We ran r2SCAN on MgSiO3 post-perovskite (Cmcm) and found that its Frohlich binding (hole) is 466 meV and its Frohlich binding (electron) is 179 meV.